crystal & symmetry & method & result \\
\hline
orthorhombic C$_4$N$_6$ & Cmce & HSE06+D3(BJ) & cell volume V 571.5 Å³; number of formula units Z 4; volume per atom 14.29 Å³ \\
hexagonal tantalum vanadium nitride (TaV$_2$N$_3$) & P$\bar{6}$m2 & r²SCAN & cell volume (6 atoms) 56.24 Å³ \\
tetragonal intermetallic Ni$_2$PdCuIn$_8$ & P422 & HSE06 & unit cell volume 233.1 Å³; number of formula units Z 1 \\
rhombohedral CBiO$_3$ & R$\bar{3}$m & rVV10 & conventional cell volume (hexagonal axes) 417.8 Å³; number of atoms in the cell 30 \\
monoclinic Y$_6$GeTe$_2$S$_3$ & C2/m & r²SCAN & unit-cell volume (24 atoms) 589.9 Å³ \\
cubic radium yttrium molybdenum oxide (Ra$_2$YMoO$_6$) & Fm$\bar{3}$m & PET-MAD-S 1.6 (machine-learned potential) & volume of the unit cell 614.2 Å³; number of atoms in the cell 40; volume per atom 15.35 Å³ \\
orthorhombic Ba$_2$YCu$_4$O$_8$ (Y-124) & Cmmm & HSE06+D3 & unit-cell volume (Z = 2) 394.8 Å³ \\
tetragonal vanadium tungsten boride (VW$_2$B$_2$) & P4/mbm & r²SCAN & cell volume (10 atoms) 108.1 Å³ \\
cubic BiLa$_3$O$_4$F$_4$ & P$\bar{4}$3m & r²SCAN & cell volume V 188.4 Å³; number of atoms in the cell 12; volume per atom 15.70 Å³ \\
orthorhombic LuSeF & Cmcm & HSE06 & conventional cell volume 251.7 Å³; number of atoms in the cell 12; volume per atom 20.97 Å³ \\
tetragonal UAsTe & P4/nmm & r²SCAN & unit cell volume (6 atoms) 157.5 Å³ \\
trigonal GeSi$_2$ & P3m1 & GFN1-xTB (tight binding) & volume of the conventional unit cell (6 atoms) 136.3 Å³ \\
BAl6N6As & R3m & r²SCAN & unit-cell volume (hexagonal axes) 485.1 Å³; number of formula units Z 3 \\
tetragonal silver magnesium indium selenide (AgMg$_2$InSe$_4$) & I$\bar{4}$2m & r²SCAN+rVV10 & unit cell volume 428.6 Å³; number of formula units Z 2; volume per atom 26.79 Å³ \\
triclinic C$_{12}$H$_{12}$F$_{12}$ & P$\bar{1}$ & r²SCAN+rVV10 & cell volume V 325.8 Å³; number of formula units Z 1 \\
orthorhombic titanium iron aluminum silicide (Ti$_2$Fe$_7$Al$_2$Si) & Immm & r²SCAN & unit-cell volume 278.9 Å³; number of formula units Z 2; volume per atom 11.62 Å³ \\